First-principles data

Y3PtAl3Ge2 [P-62m], Al_Ge× defect, 27-atom supercell, referenced to the pure elements
functional: SevenNet-l3i5 (machine-learned potential)
formation energy: 0.86 eV

Bi(HSeO3)(SeO3) [Cmc21]
functional: r2SCAN+rVV10
electrons per atom (filled shells, Se 4p): 2.1
band centre from the valence band top (filled shells, Se 4p): -4.68 eV
electrons per atom (filled shells, O 2p): 4.9
band centre from the valence band top (filled shells, O 2p): -2.73 eV